Compound, Symmetry, System, Functional, Remark, ΔE_f [eV per atom]
Ni₃Cu, "P6̄m2, No. 187", -, r²SCAN, -, 0.04
Ti₂CuZn₃, "Fmmm, No. 69", -, r²SCAN, -, -0.20
HgGaSbTe, "R3m, No. 160", -, PET-MAD-S 1.6 (machine-learned potential), -, -0.22
La₂In₃AgS₈, "Imm2, No. 44", -, GGA-PBEsol, -, -1.02
Tl2PbBr4, C2/m, -, rev-vdW-DF2, doubtful: it includes the strain energy of another functional's geometry, -1.06
CaLaBiFeO6, Pc, -, r²SCAN, -, -2.32
Hf3TiS8, R-3m, "sheet, 1 layer", LDA, doubtful: it includes the strain energy of another functional's geometry, -1.58
B13O2, R-3m, -, RPA@r2SCAN, -, -0.10